DFT results

Rb2Li2TeSe [#74]
functional: PET-OMat-S (machine-learned potential)
unit cell volume: 727.1 Å³
number of formula units Z: 4
volume per atom: 30.30 Å³

Sr2LaBiO6 [#148]
functional: HISS
unit cell volume (hexagonal axes, 30 atoms): 474.1 Å³

MgSb2O6 [#136]
functional: r2SCAN+D3(BJ)
unit cell volume: 200.0 Å³
number of atoms in the cell: 18

Li17Sr2 [C2/m]
functional: r²SCAN
unit cell volume (38 atoms): 954.2 Å³
volume per atom: 25.11 Å³

RuPdSi2 [#123]
functional: PBEsol
unit cell volume: 52.26 Å³
number of atoms in the cell: 4
volume per atom: 13.06 Å³

HfCuGeSi [#129]
functional: r²SCAN
unit cell volume (Z = 2): 124.9 Å³

InAlSn3N4 [P3m1]
functional: r2SCAN+rVV10
unit cell volume (72 atoms): 1331 Å³

MgMnS2 [#8]
functional: PET-OMat-S (machine-learned potential)
remark: not the ground state
unit cell volume: 144.9 Å³
number of formula units Z: 2

C10H10Cl2HgN6O2 [P-1]
functional: r2SCAN+rVV10
unit cell volume: 332.3 Å³
number of formula units Z: 1

hcp Zr
functional: r²SCAN
unit cell volume (2 atoms): 47.04 Å³

CsCu2Sb [#141]
functional: HSEsol
unit cell volume (Z = 4): 527.4 Å³

CaZn6Ge2 [#123]
functional: r²SCAN
unit cell volume: 152.5 Å³
number of formula units Z: 1

Co2O3 [Pbcn]
functional: r²SCAN
unit cell volume: 163.0 Å³
number of atoms in the cell: 20

TcO3Cl [#14]
functional: r2SCAN+rVV10
unit cell volume (Z = 4): 358.2 Å³

HfAuAl [#216]
functional: PBEsol
unit cell volume: 241.2 Å³
number of formula units Z: 4

Au6InAl2 [#139]
functional: r2SCAN+rVV10
unit cell volume: 307.1 Å³
number of formula units Z: 2

Sc4C2SbAs [#187]
functional: optB88-vdW
unit cell volume (Z = 1): 138.1 Å³

BeCu2SnTe4 [I-4]
functional: HISS+SOC
unit cell volume: 431.4 Å³
number of formula units Z: 2

Ba8Au2P [#12]
functional: PBEsol
unit cell volume (Z = 2): 1026 Å³

HfSn3Zr4N2 [Fmmm]
functional: HSE03
unit cell volume: 774.6 Å³
number of atoms in the cell: 40

Hf2WNi4Ge4 [Immm]
functional: r²SCAN
unit cell volume (22 atoms): 312.9 Å³

K2PtC2 [P-3m1]
functional: PBEsol
unit cell volume: 117.2 Å³
number of formula units Z: 1

BiO(NO3) [#54]
functional: r2SCAN+rVV10
unit cell volume: 293.0 Å³
number of atoms in the cell: 24
volume per atom: 12.21 Å³

Cs2PdCl4 [#123]
functional: HSEsol
unit cell volume: 254.2 Å³
number of formula units Z: 1
volume per atom: 36.32 Å³